Simulation summary

When Sb4SeTe5 [C2/m] is calculated with rVV10, the volume of the unit cell (20 atoms) is 663.9 Å³.
When chalcopyrite AuInTe2 is calculated with HSE06+D3, the conventional cell volume is 506.2 Å³ and the number of atoms in the cell is 16.
When full-Heusler Co2TiSi is calculated with DFT-PBE, the conventional cell volume (16 atoms) is 190.1 Å³.
We ran DFT-r2SCAN on BaCa2LaCo [P4/mmm] and found that its volume of the conventional unit cell is 186.4 Å³ and its number of atoms in the cell is 5.
We ran DFT-PBEsol on Sr3Cr2O8 [R-3m] and found that its unit-cell volume (hexagonal axes, Z = 3) is 529.2 Å³ and its volume per atom is 13.57 Å³.
When InHf3N5 [P2_1/m] is calculated with DFT-r2SCAN, the unit-cell volume is 938.9 Å³, the number of formula units Z is 8 and the volume per atom is 13.04 Å³.
We ran r²SCAN+rVV10 on CsLuS2 [R-3m] and found that its unit cell volume (hexagonal axes, 12 atoms) is 327.4 Å³ and its volume per atom is 27.28 Å³.
When LaScY2O6 [R3] is calculated with DFT (LDA), the conventional cell volume (hexagonal axes) is 414.6 Å³ and the number of atoms in the cell is 30.
When In2O3 (diindium trioxide) [Cmc2_1] is calculated with DFT-PBEsol, the volume of the conventional unit cell (Z = 4) is 387.2 Å³.
When NaMg4As3 [R-3m] is calculated with DFT-PBE, the unit cell volume (hexagonal axes, Z = 3) is 568.8 Å³.
We ran DFT-PBEsol on Y2CuZn4Ga3 [P-4m2] and found that its volume of the conventional unit cell is 171.8 Å³, its number of formula units Z is 1 and its volume per atom is 17.18 Å³.
When AgCuAuSn [Pmmm] is calculated with DFT-PBEsol, the unit-cell volume (4 atoms) is 67.60 Å³.
We ran DFT-r2SCAN on Mg4CdSe2Te3 [R3m] and found that its volume of the unit cell (hexagonal axes, 30 atoms) is 931.1 Å³.
When CaZrN2 [R-3m] is calculated with DFT-PBEsol, the cell volume (hexagonal axes, 12 atoms) is 156.3 Å³.
We ran optB86b-vdW on ZrPt2S3Se3 [P3m1] and found that its unit cell volume is 186.8 Å³ and its number of atoms in the cell is 9.
When KNaZn2P2 [P-3m1] is calculated with SOGGA, the volume of the unit cell is 128.1 Å³ and the number of formula units Z is 1.
We ran PBE+D3(BJ) on SnC [P63/mmc] and found that its cell volume (4 atoms) is 89.65 Å³.
We ran DFT-r2SCAN on TmPdAl [Pnma] and found that its conventional cell volume (Z = 4) is 228.8 Å³.
When InSbTe2 [R-3m] is calculated with DFT-PBEsol, the unit cell volume (hexagonal axes) is 369.6 Å³, the number of formula units Z is 3 and the volume per atom is 30.80 Å³.
We ran DFT-PBEsol on Sc3PS2 [C2/m] and found that its volume of the conventional unit cell (Z = 2) is 209.1 Å³ and its volume per atom is 17.43 Å³.
We ran r²SCAN+rVV10 on Ba19Se21 [C2/m] and found that its volume of the conventional unit cell (Z = 2) is 2857 Å³.
When Li7GaSi2 [R-3m] is calculated with DFT-r2SCAN, the volume of the unit cell (hexagonal axes) is 878.4 Å³, the number of formula units Z is 6 and the volume per atom is 14.64 Å³.
When TlBa2F5 [Cm] is calculated with r²SCAN+rVV10, the conventional cell volume is 1644 Å³, the number of formula units Z is 10 and the volume per atom is 20.55 Å³.
We ran r²SCAN+rVV10 on K3Au3Sb2 [R-3m] and found that its volume of the conventional unit cell (hexagonal axes, Z = 3) is 706.6 Å³.
We ran SCAN on rock-salt barium monotelluride [Fm-3m] and found that its volume of the unit cell is 350.7 Å³ and its number of atoms in the cell is 8.
We ran r²SCAN+rVV10 on AlB2N3 [C2/m] and found that its volume of the conventional unit cell is 246.8 Å³ and its number of formula units Z is 4.
When L12 Pt3Pb [Pm-3m] is calculated with PET-MAD-S 1.6 (machine-learned potential), the unit cell volume is 69.36 Å³, the number of formula units Z is 1 and the volume per atom is 17.34 Å³.
We ran DFT-PBEsol on double perovskite Sr2ZnTeO6 [I4/m] and found that its volume of the unit cell is 251.0 Å³ and its number of formula units Z is 2.
When PrNiSb [P6_3/mmc] is calculated with DFT-r2SCAN, the volume of the conventional unit cell is 138.7 Å³, the number of formula units Z is 2 and the volume per atom is 23.11 Å³.
When AgHg2BTe4 [I-4] is calculated with PET-OMat-S (machine-learned potential), the unit cell volume is 488.8 Å³ and the number of formula units Z is 2.
When Mg4Bi [I4/m] is calculated with DFT-r2SCAN, the unit-cell volume is 239.4 Å³ and the number of formula units Z is 2.
When Mg3BeAs2O [P4/mmm] is calculated with DFT-r2SCAN, the conventional cell volume is 130.5 Å³ and the number of atoms in the cell is 7.